Ba₂BO₆N [#59] by r2SCAN meta-GGA → net moment per formula unit 0.00 μB
tetragonal PCl₅ by r²SCAN+D4 → net moment per formula unit 0.00 μB
Sn₂Ca₂GeTe₅ [#166] by r2SCAN meta-GGA → net moment per formula unit 0.00 μB
InZn₂AgS₄ [#121] by r2SCAN meta-GGA → net moment per formula unit 0.00 μB